DFT results

Measurements on MoF3 (rhombohedral VF3 type, R-3c) find an ordered moment of 3 μB (for Mo, approximate, neutron diffraction). molybdenum trifluoride (MoF3) [#227] was studied in r2SCAN+U, where its maximum magnetic moment on an individual atom equals 1.75 μB, its saturation magnetic polarisation Js equals 0.00 T and its ferromagnetic stabilization energy relative to the lowest competing magnetic order equals -18 meV per magnetic atom.
LiCrTcO4 [#36] was studied in r2SCAN+U, where its maximum magnetic moment on an individual atom equals 2.47 μB, its saturation magnetic polarisation Js equals 0.00 T and its ferromagnetic stabilization energy relative to the lowest competing magnetic order equals -121.7 meV per magnetic atom.
Within r2SCAN+U, CoFeF7 [#74] is found to have a maximum magnetic moment on an individual atom of 4.04 μB, a saturation magnetic polarisation Js of 0.00 T and a ferromagnetic stabilization energy relative to the lowest competing magnetic order of -46 meV per magnetic atom.
CrTiOCl7 [#42] was studied in PBE, where its maximum magnetic moment on an individual atom equals 1.63 μB, its saturation magnetic polarisation Js equals 0.03 T and its ferromagnetic stabilization energy relative to the lowest competing magnetic order equals 0.0 meV per magnetic atom.